Computed values

With r2SCAN+U, we obtain for LiZnNiF₆ (space group P4₂nm, #102) an effective density of valence states at 300 K of 7.7e+20 per cm³, a distance to the next valence band of its spin of 0.00 eV and a distance to the valence top of the other spin of 0.50 eV. Calculations on LiSrPuSe₃ (space group P2₁/m, #11) with r2SCAN+rVV10 yield an effective density of valence states at 300 K of 2.2e+19 per cm³, a distance to the next valence band of its spin of 0.31 eV and a distance to the valence top of the other spin of 1.21 eV.